Simulation summary

crystal & symmetry & method & remark & result & lab value \\
\hline
Zr$_4$GaC$_2$ & Cmcm, #63 & DFT (r2SCAN) & - & max. phonon frequency 558 cm^-1; average phonon wavenumber 271 cm^-1; Θ$_D$ from the first moment of the phonon DOS 519 K; largest phonon DOS gap 130 cm^-1; phonon zero-point energy E$_{ZP}$ 50.4 meV/atom; specific heat c$_v$ at 298 K 0.323 J/(g K) & - \\
Cu$_6$SnWS$_8$ & F$\bar{4}$3m, #216 & DFT (r2SCAN) & - & max. phonon frequency 439 cm^-1; average phonon wavenumber 205 cm^-1; Θ$_D$ from the first moment of the phonon DOS 394 K; largest phonon DOS gap 59 cm^-1; phonon zero-point energy E$_{ZP}$ 38.2 meV/atom; specific heat c$_v$ at 298 K 0.384 J/(g K) & - \\
CoTeO$_4$ & P2/m, #10 & r2SCAN+U+rVV10 & - & max. phonon frequency 738 cm^-1; highest longitudinal-optic mode frequency at the Brillouin zone centre 738 cm^-1; average phonon wavenumber 385 cm^-1; Θ$_D$ from the first moment of the phonon DOS 738 K; largest phonon DOS gap 21 cm^-1; phonon zero-point energy E$_{ZP}$ 71.5 meV/atom & - \\
BaNd$_2$PdO$_5$ & P4/mbm, #127 & DFT (r2SCAN) & - & max. phonon frequency 689 cm^-1; average phonon wavenumber 270 cm^-1; Θ$_D$ from the first moment of the phonon DOS 518 K; largest phonon DOS gap 122 cm^-1; phonon zero-point energy E$_{ZP}$ 50.2 meV/atom; specific heat c$_v$ at 298 K 0.309 J/(g K) & - \\
Sc4Zr3O12 & P-1 & DFT (r2SCAN) & - & max. phonon frequency 755 cm^-1; highest longitudinal-optic mode frequency at the Brillouin zone centre 755 cm^-1; average phonon wavenumber 367 cm^-1; Θ$_D$ from the first moment of the phonon DOS 704 K; largest phonon DOS gap 0 cm^-1; phonon zero-point energy E$_{ZP}$ 68.2 meV/atom & - \\
Ba$_2$MnNbO$_6$ & I4/mmm, #139 & r2SCAN+U & - & max. phonon frequency 781 cm^-1; average phonon wavenumber 304 cm^-1; Θ$_D$ from the first moment of the phonon DOS 584 K; largest phonon DOS gap 96 cm^-1; phonon zero-point energy E$_{ZP}$ 56.6 meV/atom; specific heat c$_v$ at 298 K 0.393 J/(g K) & - \\
BaSrSiO4 & P212121 & DFT (r2SCAN) & - & max. phonon frequency 1005 cm^-1; highest longitudinal-optic mode frequency at the Brillouin zone centre 1005 cm^-1; average phonon wavenumber 363 cm^-1; Θ$_D$ from the first moment of the phonon DOS 696 K; largest phonon DOS gap 291 cm^-1; phonon zero-point energy E$_{ZP}$ 67.5 meV/atom & - \\
BaP$_8$ & P$\bar{1}$, #2 & DFT (r2SCAN) & - & max. phonon frequency 495 cm^-1; average phonon wavenumber 263 cm^-1; Θ$_D$ from the first moment of the phonon DOS 505 K; largest phonon DOS gap 66 cm^-1; phonon zero-point energy E$_{ZP}$ 48.9 meV/atom; specific heat c$_v$ at 298 K 0.497 J/(g K) & - \\
LaNb$_4$O$_6$ & P4/mmm, #123 & DFT (r2SCAN) & has imaginary modes; may be too low, without LO-TO splitting & max. phonon frequency 679 cm^-1 & - \\
titanium(IV) oxide-II & - & DFT (r2SCAN) & - & max. phonon frequency 850 cm^-1; highest longitudinal-optic mode frequency at the Brillouin zone centre 850 cm^-1; average phonon wavenumber 393 cm^-1; Θ$_D$ from the first moment of the phonon DOS 753 K; largest phonon DOS gap 8 cm^-1; phonon zero-point energy E$_{ZP}$ 73.0 meV/atom & TiO2 (rutile, P42/mnm): Debye temperature 752 K (350 to 700 K, calorimetric, average from high-temperature heat capacity, heat capacity Debye fit) \\
C$_{12}$H$_{16}$CoN$_2$O$_8$ & Imm2, #44 & r2SCAN+rVV10 & - & max. phonon frequency 3415 cm^-1; highest longitudinal-optic mode frequency at the Brillouin zone centre 3407 cm^-1 & - \\
CsMnGa$_2$(PO$_4$)$_3$·2H$_2$O & C2/c, #15 & r2SCAN+U & - & max. phonon frequency 3585 cm^-1; highest longitudinal-optic mode frequency at the Brillouin zone centre 3585 cm^-1; average phonon wavenumber 656 cm^-1; Θ$_D$ from the first moment of the phonon DOS 1259 K; largest phonon DOS gap 1843 cm^-1; phonon zero-point energy E$_{ZP}$ 122.1 meV/atom & - \\
BiInTe$_2$ & R3m, #160 & r2SCAN+rVV10 & may be too low, without LO-TO splitting & max. phonon frequency 135 cm^-1 & - \\
CoAlCr4S8 & F-43m & DFT (r2SCAN) & - & max. phonon frequency 445 cm^-1; highest longitudinal-optic mode frequency at the Brillouin zone centre 444 cm^-1; average phonon wavenumber 260 cm^-1; Θ$_D$ from the first moment of the phonon DOS 498 K; largest phonon DOS gap 16 cm^-1; phonon zero-point energy E$_{ZP}$ 48.3 meV/atom & - \\
CuMg(SO$_4$)$_2$ & P2$_1$/c, #14 & DFT (r2SCAN) & - & max. phonon frequency 1286 cm^-1; highest longitudinal-optic mode frequency at the Brillouin zone centre 1286 cm^-1; average phonon wavenumber 510 cm^-1; Θ$_D$ from the first moment of the phonon DOS 979 K; largest phonon DOS gap 243 cm^-1; phonon zero-point energy E$_{ZP}$ 94.9 meV/atom & - \\
Ba$_3$MoO$_6$ & R$\bar{3}$, #148 & DFT (r2SCAN) & - & max. phonon frequency 734 cm^-1; average phonon wavenumber 275 cm^-1; Θ$_D$ from the first moment of the phonon DOS 528 K; largest phonon DOS gap 74 cm^-1; phonon zero-point energy E$_{ZP}$ 51.2 meV/atom; specific heat c$_v$ at 298 K 0.346 J/(g K) & - \\
La2MoO6 & P21/c & DFT (r2SCAN) & - & max. phonon frequency 759 cm^-1; average phonon wavenumber 321 cm^-1; Θ$_D$ from the first moment of the phonon DOS 616 K; largest phonon DOS gap 49 cm^-1; phonon zero-point energy E$_{ZP}$ 59.7 meV/atom; specific heat c$_v$ at 298 K 0.380 J/(g K) & - \\
K$_3$(B$_{12}$H$_{12}$)Br & R$\bar{3}$m, #166 & DFT (r2SCAN) & - & max. phonon frequency 2627 cm^-1; average phonon wavenumber 915 cm^-1; Θ$_D$ from the first moment of the phonon DOS 1755 K; largest phonon DOS gap 1438 cm^-1; phonon zero-point energy E$_{ZP}$ 170.1 meV/atom; specific heat c$_v$ at 298 K 0.869 J/(g K) & - \\
CsMo$_2$O$_2$(PO$_4$)(P$_2$O$_7$) & P2/c, #13 & r2SCAN+U & - & max. phonon frequency 1256 cm^-1; highest longitudinal-optic mode frequency at the Brillouin zone centre 1256 cm^-1 & - \\
SrSn(PO4)2 & C2/c & DFT (r2SCAN) & - & max. phonon frequency 1212 cm^-1; highest longitudinal-optic mode frequency at the Brillouin zone centre 1212 cm^-1; average phonon wavenumber 480 cm^-1; Θ$_D$ from the first moment of the phonon DOS 920 K; largest phonon DOS gap 249 cm^-1; phonon zero-point energy E$_{ZP}$ 89.2 meV/atom & - \\
Ga$_2$AlTe$_3$ & C2/m, #12 & r2SCAN+rVV10 & - & max. phonon frequency 383 cm^-1; highest longitudinal-optic mode frequency at the Brillouin zone centre 382 cm^-1; average phonon wavenumber 152 cm^-1; Θ$_D$ from the first moment of the phonon DOS 291 K; largest phonon DOS gap 50 cm^-1; phonon zero-point energy E$_{ZP}$ 28.2 meV/atom & - \\
UO2(OH)2 & Cmce & r2SCAN+rVV10 & - & max. phonon frequency 3562 cm^-1; highest longitudinal-optic mode frequency at the Brillouin zone centre 3562 cm^-1; average phonon wavenumber 735 cm^-1; Θ$_D$ from the first moment of the phonon DOS 1410 K; largest phonon DOS gap 2446 cm^-1; phonon zero-point energy E$_{ZP}$ 136.7 meV/atom & - \\
moganite (silicon(IV) oxide) & - & DFT (r2SCAN) & - & max. phonon frequency 1254 cm^-1; highest longitudinal-optic mode frequency at the Brillouin zone centre 1254 cm^-1; average phonon wavenumber 567 cm^-1; Θ$_D$ from the first moment of the phonon DOS 1088 K; largest phonon DOS gap 224 cm^-1; phonon zero-point energy E$_{ZP}$ 105.5 meV/atom & SiO2 (quartz, P3121): Debye temperature 560 K (single crystal, low-temperature limit) \\
TlAuH$_2$Cl$_8$ & P$\bar{1}$, #2 & r2SCAN+rVV10 & - & max. phonon frequency 2245 cm^-1; highest longitudinal-optic mode frequency at the Brillouin zone centre 2244 cm^-1; average phonon wavenumber 308 cm^-1; Θ$_D$ from the first moment of the phonon DOS 592 K; largest phonon DOS gap 1479 cm^-1; phonon zero-point energy E$_{ZP}$ 57.4 meV/atom & - \\
RhSbO$_4$ & P2$_1$/c, #14 & DFT (r2SCAN) & - & max. phonon frequency 780 cm^-1; average phonon wavenumber 409 cm^-1; Θ$_D$ from the first moment of the phonon DOS 785 K; largest phonon DOS gap 147 cm^-1; phonon zero-point energy E$_{ZP}$ 76.1 meV/atom; specific heat c$_v$ at 298 K 0.370 J/(g K) & - \\
RbSeF$_5$ & Pnma, #62 & DFT (r2SCAN) & - & max. phonon frequency 662 cm^-1; highest longitudinal-optic mode frequency at the Brillouin zone centre 662 cm^-1; average phonon wavenumber 248 cm^-1; Θ$_D$ from the first moment of the phonon DOS 476 K; largest phonon DOS gap 66 cm^-1; phonon zero-point energy E$_{ZP}$ 46.2 meV/atom & - \\
BaAgScTe3 & Cmcm & r2SCAN+rVV10 & - & max. phonon frequency 220 cm^-1; highest longitudinal-optic mode frequency at the Brillouin zone centre 220 cm^-1; average phonon wavenumber 102 cm^-1; Θ$_D$ from the first moment of the phonon DOS 196 K; largest phonon DOS gap 0 cm^-1; phonon zero-point energy E$_{ZP}$ 19.0 meV/atom & - \\
ZnGeF6 & P-31c & DFT (r2SCAN) & - & max. phonon frequency 690 cm^-1; average phonon wavenumber 318 cm^-1; Θ$_D$ from the first moment of the phonon DOS 609 K; largest phonon DOS gap 49 cm^-1; phonon zero-point energy E$_{ZP}$ 59.1 meV/atom; specific heat c$_v$ at 298 K 0.637 J/(g K) & - \\
CaHfSi$_2$O$_7$ & C2, #5 & DFT (r2SCAN) & - & max. phonon frequency 1097 cm^-1; highest longitudinal-optic mode frequency at the Brillouin zone centre 1097 cm^-1; average phonon wavenumber 460 cm^-1; Θ$_D$ from the first moment of the phonon DOS 883 K; largest phonon DOS gap 153 cm^-1; phonon zero-point energy E$_{ZP}$ 85.6 meV/atom & - \\
lithium cesium chromate (CsLiCrO$_4$) & P2$_1$/c, #14 & DFT (r2SCAN) & - & max. phonon frequency 1009 cm^-1; highest longitudinal-optic mode frequency at the Brillouin zone centre 1009 cm^-1; average phonon wavenumber 371 cm^-1; Θ$_D$ from the first moment of the phonon DOS 712 K; largest phonon DOS gap 403 cm^-1; phonon zero-point energy E$_{ZP}$ 69.0 meV/atom & - \\
PdF2-type cobaltous fluoride & - & r2SCAN+U & - & max. phonon frequency 499 cm^-1; highest longitudinal-optic mode frequency at the Brillouin zone centre 499 cm^-1; average phonon wavenumber 271 cm^-1; Θ$_D$ from the first moment of the phonon DOS 521 K; largest phonon DOS gap 22 cm^-1; phonon zero-point energy E$_{ZP}$ 50.5 meV/atom & CoF2 (rutile, P42/mnm): Debye temperature 422.5 K (298 K, from elastic constants, from Hill average sound velocities at room temperature, ultrasonic pulse) \\
BaMg$_5$Bi$_4$ & P$\bar{3}$m1, #164 & r2SCAN+rVV10 & - & max. phonon frequency 269 cm^-1; highest longitudinal-optic mode frequency at the Brillouin zone centre 242 cm^-1; average phonon wavenumber 129 cm^-1; Θ$_D$ from the first moment of the phonon DOS 248 K; largest phonon DOS gap 0 cm^-1; phonon zero-point energy E$_{ZP}$ 24.1 meV/atom & - \\